Simulation summary

Crystal	Symmetry	Theory	Conventional cell volume (9 atoms) [Å³]
LaAu6Si2	No. 123	HSE	167.8